DFT results

Crystal	Space group	Functional	Average volume per atom [Å³/atom]
hexagonal MoHfN2	P-6m2, No. 187	DFT-LDA	10.4